First-principles data

## rhombohedral CrIn3F6 (R-3)
r2SCAN+U results
vib. entropy (50 K): 67 J/(mol K)
vib. entropy (100 K): 146 J/(mol K)
vib. entropy (200 K): 266 J/(mol K)
vib. entropy (298 K): 351 J/(mol K)
vib. entropy (600 K): 515 J/(mol K)
vib. entropy (1000 K): 640 J/(mol K)

## hexagonal InSc4N3 (P63/mmc)
r²SCAN results
vib. entropy (50 K): 8.8 J/(mol K)
vib. entropy (100 K): 34.4 J/(mol K)
vib. entropy (200 K): 100.0 J/(mol K)
vib. entropy (298 K): 158.4 J/(mol K)
vib. entropy (600 K): 281.6 J/(mol K)
vib. entropy (1000 K): 380.0 J/(mol K)

## monoclinic PtBa6S5 (C2/m)
r2SCAN+rVV10 results
vib. entropy (50 K): 79 J/(mol K)
vib. entropy (100 K): 206 J/(mol K)
vib. entropy (200 K): 384 J/(mol K)
vib. entropy (298 K): 498 J/(mol K)
vib. entropy (600 K): 703 J/(mol K)
vib. entropy (1000 K): 856 J/(mol K)

## rhombohedral NiFeTi2Sb2 (R3m)
r²SCAN results
vib. entropy (50 K): 9.0 J/(mol K)
vib. entropy (100 K): 43.2 J/(mol K)
vib. entropy (200 K): 114.0 J/(mol K)
vib. entropy (298 K): 166.2 J/(mol K)
vib. entropy (600 K): 265.8 J/(mol K)
vib. entropy (1000 K): 340.8 J/(mol K)

## orthorhombic V2MgO5 (Cmcm)
r2SCAN+U results
vib. entropy (50 K): 7.2 J/(mol K)
vib. entropy (100 K): 29.6 J/(mol K)
vib. entropy (200 K): 85.6 J/(mol K)
vib. entropy (298 K): 136.0 J/(mol K)
vib. entropy (600 K): 251.2 J/(mol K)
vib. entropy (1000 K): 347.2 J/(mol K)

## hexagonal Fe2BP3O12 (P63/m)
r2SCAN+U results
vib. entropy (50 K): 14 J/(mol K)
vib. entropy (100 K): 61 J/(mol K)
vib. entropy (200 K): 167 J/(mol K)
vib. entropy (298 K): 265 J/(mol K)
vib. entropy (600 K): 497 J/(mol K)
vib. entropy (1000 K): 700 J/(mol K)

## Ca2ZnMoO6 (P21/c)
r²SCAN results
vib. entropy (50 K): 10 J/(mol K)
vib. entropy (100 K): 47 J/(mol K)
vib. entropy (200 K): 131 J/(mol K)
vib. entropy (298 K): 203 J/(mol K)
vib. entropy (600 K): 356 J/(mol K)
vib. entropy (1000 K): 478 J/(mol K)

## orthorhombic SnMn2Se4 (Pnma)
r2SCAN+rVV10 results
vib. entropy (50 K): 39.9 J/(mol K)
vib. entropy (100 K): 109.2 J/(mol K)
vib. entropy (200 K): 210.0 J/(mol K)
vib. entropy (298 K): 275.1 J/(mol K)
vib. entropy (600 K): 394.8 J/(mol K)
vib. entropy (1000 K): 483.0 J/(mol K)

## hexagonal VAuS2 (P63/mmc)
r²SCAN results
vib. entropy (50 K): 15.6 J/(mol K)
vib. entropy (100 K): 37.6 J/(mol K)
vib. entropy (200 K): 78.0 J/(mol K)
vib. entropy (298 K): 110.0 J/(mol K)
vib. entropy (600 K): 174.4 J/(mol K)
vib. entropy (1000 K): 224.0 J/(mol K)

## InAlSnF6 (Cm)
r2SCAN+rVV10 results
vib. entropy (50 K): 40.5 J/(mol K)
vib. entropy (100 K): 95.4 J/(mol K)
vib. entropy (200 K): 189.0 J/(mol K)
vib. entropy (298 K): 260.1 J/(mol K)
vib. entropy (600 K): 403.2 J/(mol K)
vib. entropy (1000 K): 514.8 J/(mol K)

## cubic HfCs2I6 (Fm-3m)
r2SCAN+rVV10 results
vib. entropy (50 K): 144.9 J/(mol K)
vib. entropy (100 K): 271.8 J/(mol K)
vib. entropy (200 K): 418.5 J/(mol K)
vib. entropy (298 K): 506.7 J/(mol K)
vib. entropy (600 K): 662.4 J/(mol K)
vib. entropy (1000 K): 776.7 J/(mol K)

## monoclinic Na2TeO3 (P21/c)
r²SCAN results
vib. entropy (50 K): 12.6 J/(mol K)
vib. entropy (100 K): 45.0 J/(mol K)
vib. entropy (200 K): 106.2 J/(mol K)
vib. entropy (298 K): 152.4 J/(mol K)
vib. entropy (600 K): 246.6 J/(mol K)
vib. entropy (1000 K): 320.4 J/(mol K)

## SnSi2O6 (C2/c)
r²SCAN results
vib. entropy (50 K): 6.3 J/(mol K)
vib. entropy (100 K): 27.9 J/(mol K)
vib. entropy (200 K): 81.0 J/(mol K)
vib. entropy (298 K): 131.4 J/(mol K)
vib. entropy (600 K): 250.2 J/(mol K)
vib. entropy (1000 K): 354.6 J/(mol K)

## hexagonal SrB3F12 (P63/m)
r²SCAN results
vib. entropy (50 K): 74 J/(mol K)
vib. entropy (100 K): 166 J/(mol K)
vib. entropy (200 K): 306 J/(mol K)
vib. entropy (298 K): 411 J/(mol K)
vib. entropy (600 K): 638 J/(mol K)
vib. entropy (1000 K): 829 J/(mol K)

## Fe3Si (Fm-3m)
r²SCAN results
vib. entropy (50 K): 5.2 J/(mol K)
vib. entropy (100 K): 23.6 J/(mol K)
vib. entropy (200 K): 66.8 J/(mol K)
vib. entropy (298 K): 100.4 J/(mol K)
vib. entropy (600 K): 166.0 J/(mol K)
vib. entropy (1000 K): 216.0 J/(mol K)
measured: standard entropy 103.8 J/(mol K)

## LiTlO2 (I41/amd)
r²SCAN results
vib. entropy (50 K): 16.4 J/(mol K)
vib. entropy (100 K): 42.0 J/(mol K)
vib. entropy (200 K): 86.0 J/(mol K)
vib. entropy (298 K): 118.8 J/(mol K)
vib. entropy (600 K): 183.2 J/(mol K)
vib. entropy (1000 K): 233.2 J/(mol K)